{"formula": "Hf1 N1 W3", "sg": "P4/nmm", "xc": "DFT (r2SCAN)", "cell volume [Å³]": 142.8, "number of atoms in the cell": 10}